Calculated properties

crystal & symmetry & system & functional & remark & result \\
\hline
Ca3AsCl3 & Pm-3m & - & r2SCAN+rVV10 & - & formation energy -2.36 eV/atom \\
K$_2$O(111) covered by Rh(111) & - & - & r2SCAN+rVV10 & this method failed a lab check: work of separation & work of separation 0.70 J/m² \\
Na$_2$AgP$_2$O$_7$ & C2/c, monoclinic & - & DFT-r2SCAN & - & rms displacement at 298 K (Na, a) 0.127 Å; rms displacement at 298 K (Na, b) 0.111 Å; rms displacement at 298 K (Na, c) 0.118 Å; rms displacement at 298 K (Ag, a) 0.104 Å; rms displacement at 298 K (Ag, b) 0.119 Å; rms displacement at 298 K (Ag, c) 0.117 Å \\
Mg2InSbN4 & Pmn21 & Sb vacancy & DFT-HSE06 & further charges may be stable & transition level above valence band (+3/+2) 1.05 eV; transition level below conduction band (+3/+2) 1.20 eV; transition level above valence band (+2/+1) 1.30 eV; transition level below conduction band (+2/+1) 0.94 eV; transition level above valence band (+1/0) 2.21 eV; transition level below conduction band (+1/0) 0.03 eV \\